Computed values

Task: estimate the revTPSS result for cubic HfZrZn$_{2}$ (Fm$\bar{3}$m, cubic).
Answer: density of states within about 0.2 eV of the Fermi level 0.239 states/eV per atom and mean Fermi velocity 4.038 10⁵ m/s

Task: estimate the r2SCAN shifted to the HSE06 gap with spin–orbit coupling result for AgInHfTe3 (Cmcm).
Answer: calculated onset above band gap 0.10 eV, onset of direct absorption at 10 per μm 1.35 eV, direct absorption at 589 nm 43 per μm and efficiency of an ideal solar cell 0.5 μm thick by direct absorption 4.3 %

Q: What does HSE06+D3 give for monoclinic TeSe$_{2}$ (C2, monoclinic)?
A: The volume is 30.5 Å³ per atom.

Task: estimate the DFT-r2SCAN result for Ho4NiGa12 (Im-3m).
Answer: interband ε2 (0.5 eV) 130, interband ε2 (0.75 eV) 70, interband ε2 (1 eV) 59, interband ε2 (1.25 eV) 51, interband ε2 (1.5 eV) 37 and interband ε2 (2 eV) 32

Q: What does DFT-r2SCAN give for rhombohedral Mg$_{3}$In$_{2}$ (R$\bar{3}$m, rhombohedral)?
A: The colour CIELAB (L*) is 93, the colour CIELAB (a*) is 0.00, the colour CIELAB (b*) is -2 and the colour CIELAB (C*) is 2.

Task: estimate the MACE-MPA-0 (machine-learned potential) result for hcp cobalt (-2.4% axial strain along [1$\bar{1}$00] at fixed cross-section).
Answer: energy relative to the unstrained cell 7.078 meV/atom and uniaxial stress, positive in tension -9.100 GPa

Q: What does r2SCAN with HSE06 band edges give for a molybdenum-on-aluminum antisite defect (Mo$_{\mathrm{Al}}$) in orthorhombic aluminum molybdate?
A: The unpaired electrons (charge +3) is 0.00, the unpaired electrons (charge +2) is 1, the unpaired electrons (charge +1) is 2, the unpaired electrons (charge 0) is 3, the unpaired electrons (charge -1) is 2 and the unpaired electrons (charge -2) is 1.

Task: estimate the DFT-r2SCAN result for the (100) surface of CrO2 (Pnma) (ending in O over Cr).
Answer: outer atoms move out from slab middle (O) 0.04 Å

Q: What does DFT-HSE06 give for the (110) facet of tetragonal ScHfP$_{2}$ (I4$_{1}$/amd, tetragonal) (3.7 Å thick film)?
A: The calculated band gap is 0.00 eV.

Q: What does DFT-r2SCAN give for Mo4BeB3 (Pmm2)?
A: The interband ε2 (3 eV) is 15 and the interband ε2 (5 eV) is 17.

Q: What does PBEsol+DMFT give for tetragonal Sr$_{2}$NiO$_{3}$Br (P4/nmm, tetragonal)?
A: The largest lasting moment of a d shell in the paramagnet is 0.904 μB, the largest instantaneous moment of a d shell is 1.448 μB and the mass enhancement of the quasiparticles is 2.658.

Task: estimate the DFT-r2SCAN result for tetragonal LaYSi (I4/mmm, tetragonal).
Answer: nearest neighbours (Y–Si) 3.07 Å and nearest neighbours (La–Si) 3.23 Å

Task: estimate the r2SCAN with HSE06 band edges result for a nitrogen atom occupying an oxygen lattice site (N$_{\mathrm{O}}$) in monoclinic SrHg$_{2}$O$_{2}$Cl$_{2}$ (P2$_{1}$/c, monoclinic) (on the 4e position, fractional coordinates 0.33, 0.08, 1.0).
Answer: zero phonon line (hole capture at charge -1) 1.79 eV, relaxation energy (hole capture at charge -1) 0.84 eV, mean phonon energy (hole capture at charge -1) 23 meV, lower bound on the Huang Rhys factor (hole capture at charge -1) 37.0, classical barrier to nonradiative capture (hole capture at charge -1) 0.27 eV and emission peak if radiative (hole capture at charge -1) 0.95 eV

Q: What does DFT-PBEsol give for tetragonal Sc$_{2}$GaAlN$_{4}$ (I$\bar{4}$, tetragonal) (-1.5% uniaxial strain parallel to [110])?
A: The lowest optical phonon at the zone centre (negative if imaginary) is 214.9 cm⁻¹, the mean electronic relative permittivity is 6.237 and the long-wavelength refractive index (mean over directions) is 2.498.

Q: What does DFT-HSE06 give for monoclinic Ca$_{2}$MgY$_{3}$Te$_{3}$Se$_{3}$ (Cm, monoclinic)?
A: The density of states within about 0.4 eV of the Fermi level is 0.370 states/eV per atom and the energy of mixing from CaYTeSe and MgYTeSe in the R3m structure is 8.812 meV/atom.

Q: What does r2SCAN+rVV10 give for ML MoSSe (S side down) in contact with Pd(111)?
A: The unrelaxed work of separation is 1.42 J/m², the spacing is 2.23 Å, the work function of the contact is 5.28 eV and the change of vacuum level on adding the sheet is -0.856 eV.

Q: What does DFT-r2SCAN give for orthorhombic Ba$_{2}$AgZn$_{2}$ (Amm2, orthorhombic)?
A: The formation energy is -0.18 eV per atom.

Q: What does r2SCAN+rVV10 give for hexagonal CeNdH$_{2}$Br$_{4}$ (P$\bar{6}$m2, hexagonal) (remark: 4f levels left out)?
A: The energy above hull is 0.0 meV/atom, the density is 5.18 g/cm³ and the net moment without the 4f moments of Nd is 0.00 μB per formula unit.

Task: estimate the DFT-r2SCAN result for tetragonal Ba$_{2}$Ca$_{2}$Mg (I4/mmm, tetragonal).
Answer: mean Bader charge (Ba) 0.79 e and mean Bader charge (Mg) -1.18 e

Q: What does DFT-r2SCAN give for orthorhombic CuMnZrS$_{4}$ (Imma, orthorhombic)?
A: The magnetic moment is 0.57 μB per atom.

Task: estimate the r2SCAN+rVV10 result for Y3GaS (P21/m).
Answer: nearest neighbours (Y–S) 2.72 Å and nearest neighbours (Y–Ga) 2.94 Å

Task: estimate the DFT-r2SCAN result for tetragonal Y$_{2}$CoGa$_{8}$ (P4/mmm, tetragonal).
Answer: mean Bader basin volume (Y) 14.9 Å³, mean Bader basin volume (Co) 14.1 Å³ and mean Bader basin volume (Ga) 18.9 Å³

Q: What does r2SCAN+rVV10 give for orthorhombic Ga$_{2}$Sn$_{2}$O$_{3}$ (Cmm2, orthorhombic)?
A: The density is 6.08 g/cm³, the energy above competing phases is 435 meV/atom, the cohesive energy is 4.18 eV/atom and the states at Fermi level is 0.10 per eV per atom.

Task: estimate the r2SCAN with HSE06's shift result for amorphous Ge25Te50Se25 (remark: a learned potential made the glass).
Answer: refractive index at 1550 nm 3.523

Task: estimate the DFT-r2SCAN result for tetragonal NbSiP (I4/mmm, tetragonal).
Answer: unscreened plasma energy of free electrons 3.63 eV, least unscreened plasma energy over polarisations 3.33 eV, lowest plasmon 20.14 eV, sunlight absorbed by an opaque piece 49 %, daylight through a 10 nm film 28 % and width of hyperbolic range 0.00 eV

Q: What does r2SCAN+rVV10 give for monoclinic lead thorium fluoride Pb₂ThF₈ (C2/m)?
A: The energy above hull is 38 meV/atom, the cohesive energy is 5.24 eV/atom, the density is 8.27 g/cm³ and the formation energy with spin-orbit coupling is -3.386 eV/atom.

Q: What does PET-MAD-S 1.6 (machine-learned potential) give for rhombohedral Sn$_{5}$Se$_{4}$Te (R$\bar{3}$m, rhombohedral)?
A: The lowest optical phonon at the zone centre (negative if imaginary) is -33.93 cm⁻¹.

Task: estimate the DFT-HSE06 result for orthorhombic La$_{3}$CeO$_{4}$Cl$_{4}$ (Pmm2, orthorhombic).
Answer: calculated least direct gap 3.55 eV

Q: What does PET-OMAD-S (machine-learned potential) give for KBeSb (P-6m2)?
A: The elastic constant C44 is 14.01 GPa, the Poisson's ratio (Hill average) is 0.198, the longitudinal speed of sound in a polycrystal is 4.440 km/s, the transverse speed of sound in a polycrystal is 2.725 km/s and the elastic Debye temperature is 298.6 K.

Q: What does DFT-r2SCAN give for ordered chalcopyrite zinc tin phosphide (biaxially strained by +2% in the (001) plane)?
A: The volume is 23.0 Å³ per atom.

Task: estimate the r2SCAN+rVV10 result for C11H8BrNO3 (P-1).
Answer: elastic constant (C11) 15.4 GPa, elastic constant (C12) 11.0 GPa, elastic constant (C13) 12.1 GPa, elastic constant (C22) 41.6 GPa, elastic constant (C23) 10.4 GPa and elastic constant (C33) 17.9 GPa

Task: estimate the DFT-r2SCAN result for orthorhombic SrPd$_{2}$Al$_{3}$ (Cmcm, orthorhombic).
Answer: absorption of a small sphere in water (400 to 700 nm) 20 μm²/μm³ and absorption of a small sphere in water (700 to 1350 nm) 7.5 μm²/μm³